{"formula": "La2NS", "sg": "I4/mcm, tetragonal", "xc": "DFT (r2SCAN)", "unit cell volume [Å³]": 354.2, "number of formula units Z": 4, "volume per atom [Å³]": 22.14}
{"formula": "TiMo3", "sg": "Pm-3n, cubic", "xc": "EAM (force field)", "unit cell volume [Å³]": 130.8, "number of atoms in the cell": 8}
{"formula": "Ti2Hf2MgK3Te10", "sg": "P-1, triclinic", "xc": "DFT (r2SCAN)", "conventional cell volume (18 atoms) [Å³]": 615.8, "volume per atom [Å³]": 34.21}
{"formula": "Cu2P2O7", "sg": "P-1, triclinic", "xc": "r2SCAN+rVV10", "unit cell volume [Å³]": 245.5, "number of atoms in the cell": 22, "volume per atom [Å³]": 11.16}